trigonal K2Fe(AsO4)2 (space group P-3)
functional: r2SCAN+U
number of electrons in occupied 4p states per As atom: 1.2
normalized first moment of the occupied As 4p projected density of states about the VBM: -4.38 eV
number of electrons in occupied 2p states per O atom: 5.0
normalized first moment of the occupied O 2p projected density of states about the VBM: -2.19 eV

monoclinic Sr3Zn2Ge2 (space group C2/m)
functional: r2SCAN
number of electrons in occupied 3d states per Zn atom: 10
normalized first moment of the occupied Zn 3d projected density of states about EF: -7.47 eV
number of electrons in occupied 4s states per Ge atom: 1.7
normalized first moment of the occupied Ge 4s projected density of states about EF: -8.02 eV
number of electrons in occupied 4p states per Ge atom: 3.9
normalized first moment of the occupied Ge 4p projected density of states about EF: -1.78 eV

orthorhombic AuSn2 (space group Pbca)
functional: r2SCAN
number of electrons in occupied 5d states per Au atom: 9.6
normalized first moment of the occupied Au 5d projected density of states about EF: -5.29 eV
number of electrons in occupied 5s states per Sn atom: 1.6
normalized first moment of the occupied Sn 5s projected density of states about EF: -7.07 eV
number of electrons in occupied 5p states per Sn atom: 2.5
normalized first moment of the occupied Sn 5p projected density of states about EF: -3.13 eV

trigonal NaCoScCl6 (space group P-31c)
functional: r2SCAN+U
number of electrons in occupied 3d states per Co atom: 7.2
normalized first moment of the occupied Co 3d projected density of states about the VBM: -2.69 eV
number of electrons in occupied 3d states per Sc atom: 1.5
number of electrons in occupied 3p states per Cl atom: 5.6
normalized first moment of the occupied Cl 3p projected density of states about the VBM: -1.65 eV

LiTlSe2 (space group I-42d)
functional: r2SCAN+rVV10
number of electrons in occupied 6s states per Tl atom: 1.2
normalized first moment of the occupied Tl 6s projected density of states about the VBM: -5.95 eV
number of electrons in occupied 6p states per Tl atom: 1.5
number of electrons in occupied 4p states per Se atom: 4.7
normalized first moment of the occupied Se 4p projected density of states about the VBM: -1.54 eV

RhPt2Ga8 (space group C2/m)
functional: r2SCAN
number of electrons in occupied 4d states per Rh atom: 8.4
normalized first moment of the occupied Rh 4d projected density of states about EF: -2.85 eV
number of electrons in occupied 5d states per Pt atom: 8.9
normalized first moment of the occupied Pt 5d projected density of states about EF: -4.09 eV
number of electrons in occupied 4s states per Ga atom: 1.1
normalized first moment of the occupied Ga 4s projected density of states about EF: -6.39 eV

tetragonal HfCu2Ga2 (space group P4/nmm)
functional: r2SCAN
number of electrons in occupied 4p states per Ga atom: 2.6
normalized first moment of the occupied Ga 4p projected density of states about EF: -3.43 eV

monoclinic Cs2W(O2)4 (cesium tetraperoxotungstate(VI)) (space group P21/c)
functional: r2SCAN
number of electrons in occupied 5p states per Cs atom: 6.0
normalized first moment of the occupied Cs 5p projected density of states about the VBM: -6.72 eV
number of electrons in occupied 5d states per W atom: 2.9
normalized first moment of the occupied W 5d projected density of states about the VBM: -4.46 eV
number of electrons in occupied 2p states per O atom: 4.4
normalized first moment of the occupied O 2p projected density of states about the VBM: -3.53 eV

La10Sn4O3 (space group I4/mmm)
functional: r2SCAN
number of electrons in occupied 5p states per Sn atom: 3.0
normalized first moment of the occupied Sn 5p projected density of states about EF: -1.91 eV
number of electrons in occupied 2p states per O atom: 4.7
normalized first moment of the occupied O 2p projected density of states about EF: -5.45 eV

tetragonal Zr4Rh (space group I4/m)
functional: r2SCAN
number of electrons in occupied 4d states per Zr atom: 3.1
normalized first moment of the occupied Zr 4d projected density of states about EF: -1.64 eV
number of electrons in occupied 4d states per Rh atom: 8.3
normalized first moment of the occupied Rh 4d projected density of states about EF: -3.12 eV

tetragonal Sc2RuGaC (space group P4/mmm)
functional: r2SCAN
number of electrons in occupied 4p states per Ga atom: 2.5
normalized first moment of the occupied Ga 4p projected density of states about EF: -2.47 eV
number of electrons in occupied 2p states per C atom: 3.3
normalized first moment of the occupied C 2p projected density of states about EF: -4.17 eV

BaCu3Ga2 (space group C2/m)
functional: r2SCAN
number of electrons in occupied 4p states per Ga atom: 2.8
normalized first moment of the occupied Ga 4p projected density of states about EF: -2.65 eV

trigonal Cs2Ga2Sb2O7 (space group P-3m1)
functional: r2SCAN
number of electrons in occupied 5p states per Cs atom: 5.9
normalized first moment of the occupied Cs 5p projected density of states about the VBM: -6.54 eV
number of electrons in occupied 4s states per Ga atom: 0.5
normalized first moment of the occupied Ga 4s projected density of states about the VBM: -5.44 eV
number of electrons in occupied 4p states per Ga atom: 0.8
normalized first moment of the occupied Ga 4p projected density of states about the VBM: -3.07 eV

orthorhombic Nb2Ni3Ir3 (space group Pmmm)
functional: r2SCAN
number of electrons in occupied 4d states per Nb atom: 4.2
normalized first moment of the occupied Nb 4d projected density of states about EF: -3.84 eV
number of electrons in occupied 3d states per Ni atom: 8.8
normalized first moment of the occupied Ni 3d projected density of states about EF: -2.25 eV
number of electrons in occupied 5d states per Ir atom: 8.0
normalized first moment of the occupied Ir 5d projected density of states about EF: -3.65 eV

Pr2Be2GeO7 (space group P-421m)
functional: r2SCAN
number of electrons in occupied 5d states per Pr atom: 1.1
normalized first moment of the occupied Pr 5d projected density of states about the VBM: -2.19 eV
number of electrons in occupied 4s states per Ge atom: 0.6
normalized first moment of the occupied Ge 4s projected density of states about the VBM: -7.19 eV
number of electrons in occupied 4p states per Ge atom: 1.0
normalized first moment of the occupied Ge 4p projected density of states about the VBM: -4.26 eV

trigonal SnVSbO6 (space group P-31c)
functional: r2SCAN+U
number of electrons in occupied 5s states per Sn atom: 0.7
normalized first moment of the occupied Sn 5s projected density of states about the VBM: -8.33 eV
number of electrons in occupied 5p states per Sn atom: 0.9
normalized first moment of the occupied Sn 5p projected density of states about the VBM: -5.86 eV
number of electrons in occupied 3d states per V atom: 3.1
normalized first moment of the occupied V 3d projected density of states about the VBM: -2.19 eV

La3Ga2Ge3 (space group Cmcm)
functional: r2SCAN
number of electrons in occupied 5d states per La atom: 2.2
normalized first moment of the occupied La 5d projected density of states about EF: -2.22 eV
number of electrons in occupied 4f states per La atom: 0.2
normalized first moment of the occupied La 4f projected density of states about EF: -1.53 eV
number of electrons in occupied 4s states per Ga atom: 1.1
normalized first moment of the occupied Ga 4s projected density of states about EF: -5.90 eV

cubic EuPtSi (space group P213)
functional: r2SCAN
number of electrons in occupied 5d states per Eu atom: 1.6
normalized first moment of the occupied Eu 5d projected density of states about EF: -2.99 eV
number of electrons in occupied 4f states per Eu atom: 6.8
normalized first moment of the occupied Eu 4f projected density of states about EF: -0.27 eV
number of electrons in occupied 5d states per Pt atom: 9.0
normalized first moment of the occupied Pt 5d projected density of states about EF: -4.03 eV

monoclinic CuAs2O6 (space group C2/c)
functional: r2SCAN+U
number of electrons in occupied 2p states per O atom: 5.0
normalized first moment of the occupied O 2p projected density of states about the VBM: -3.24 eV

C18H15N3O4 (space group P-1)
functional: r2SCAN+rVV10
number of electrons in occupied 2p states per N atom: 3.1
normalized first moment of the occupied N 2p projected density of states about the VBM: -4.78 eV

cubic TiNbCrIr (space group F-43m)
functional: r2SCAN
number of electrons in occupied 3d states per Ti atom: 2.8
normalized first moment of the occupied Ti 3d projected density of states about EF: -2.43 eV
number of electrons in occupied 4d states per Nb atom: 4.2
normalized first moment of the occupied Nb 4d projected density of states about EF: -3.12 eV
number of electrons in occupied 3d states per Cr atom: 5.3
normalized first moment of the occupied Cr 3d projected density of states about EF: -1.47 eV

rocksalt dysprosium monoarsenide
functional: r2SCAN
number of electrons in occupied 5d states per Dy atom: 2.0
number of electrons in occupied 4s states per As atom: 1.5
normalized first moment of the occupied As 4s projected density of states about EF: -10.37 eV
number of electrons in occupied 4p states per As atom: 3.9
normalized first moment of the occupied As 4p projected density of states about EF: -2.29 eV

orthorhombic YCoSi3 (space group Cmmm)
functional: r2SCAN
number of electrons in occupied 4d states per Y atom: 2.3
normalized first moment of the occupied Y 4d projected density of states about EF: -2.83 eV
number of electrons in occupied 3d states per Co atom: 8.1
normalized first moment of the occupied Co 3d projected density of states about EF: -1.92 eV
number of electrons in occupied 3p states per Si atom: 2.8
normalized first moment of the occupied Si 3p projected density of states about EF: -3.57 eV

hexagonal Y3IrAu2Zn3 (space group P-62m)
functional: r2SCAN
number of electrons in occupied 4d states per Y atom: 2.3
normalized first moment of the occupied Y 4d projected density of states about EF: -2.60 eV
number of electrons in occupied 5d states per Ir atom: 8.4
normalized first moment of the occupied Ir 5d projected density of states about EF: -2.49 eV
number of electrons in occupied 5d states per Au atom: 9.6
normalized first moment of the occupied Au 5d projected density of states about EF: -5.35 eV

tetragonal CsBa2Mn2H11 (space group I4/mmm)
functional: r2SCAN
number of electrons in occupied 5p states per Cs atom: 6.0
normalized first moment of the occupied Cs 5p projected density of states about EF: -9.77 eV
number of electrons in occupied 5p states per Ba atom: 6.0
normalized first moment of the occupied Ba 5p projected density of states about EF: -13.83 eV
number of electrons in occupied 3d states per Mn atom: 5.3
normalized first moment of the occupied Mn 3d projected density of states about EF: -4.37 eV

monoclinic K2Tl2MnO6 (space group C2/m)
functional: r2SCAN
number of electrons in occupied 3p states per K atom: 5.9
normalized first moment of the occupied K 3p projected density of states about the VBM: -12.42 eV
number of electrons in occupied 6s states per Tl atom: 0.8
normalized first moment of the occupied Tl 6s projected density of states about the VBM: -5.17 eV
number of electrons in occupied 6p states per Tl atom: 0.7
normalized first moment of the occupied Tl 6p projected density of states about the VBM: -2.89 eV

Na3InU3Se8 (space group R-3m)
functional: r2SCAN+rVV10
number of electrons in occupied 4p states per Se atom: 4.6
normalized first moment of the occupied Se 4p projected density of states about EF: -3.21 eV

tetragonal RuZn4 (space group I4/m)
functional: r2SCAN
number of electrons in occupied 4d states per Ru atom: 8.0
normalized first moment of the occupied Ru 4d projected density of states about EF: -2.03 eV
number of electrons in occupied 3d states per Zn atom: 10
normalized first moment of the occupied Zn 3d projected density of states about EF: -7.50 eV

orthorhombic ordered YAlSn0.5Si0.5 (space group Amm2)
functional: r2SCAN
number of electrons in occupied 5p states per Sn atom: 2.9
normalized first moment of the occupied Sn 5p projected density of states about EF: -2.87 eV
number of electrons in occupied 3p states per Si atom: 3.0
normalized first moment of the occupied Si 3p projected density of states about EF: -3.01 eV

trigonal AcPaHfS6 (space group P-31c)
functional: r2SCAN+rVV10
number of electrons in occupied 6d states per Ac atom: 1.5
number of electrons in occupied 5f states per Ac atom: 0.5
normalized first moment of the occupied Ac 5f projected density of states about the VBM: -2.61 eV
number of electrons in occupied 6d states per Pa atom: 2.7
number of electrons in occupied 5f states per Pa atom: 1.7
normalized first moment of the occupied Pa 5f projected density of states about the VBM: -0.97 eV

Mn2Rh9Cu (space group P4/mmm)
functional: r2SCAN
number of electrons in occupied 3d states per Mn atom: 5.5
normalized first moment of the occupied Mn 3d projected density of states about EF: -2.76 eV
number of electrons in occupied 4d states per Rh atom: 8.3
normalized first moment of the occupied Rh 4d projected density of states about EF: -2.76 eV
number of electrons in occupied 3d states per Cu atom: 9.7
normalized first moment of the occupied Cu 3d projected density of states about EF: -2.67 eV

monoclinic BaBiBS4 (space group P21/m)
functional: r2SCAN
number of electrons in occupied 5p states per Ba atom: 6.0
normalized first moment of the occupied Ba 5p projected density of states about the VBM: -12.32 eV
number of electrons in occupied 6s states per Bi atom: 2.0
normalized first moment of the occupied Bi 6s projected density of states about the VBM: -9.75 eV
number of electrons in occupied 6p states per Bi atom: 2.1
number of electrons in occupied 2p states per B atom: 2.3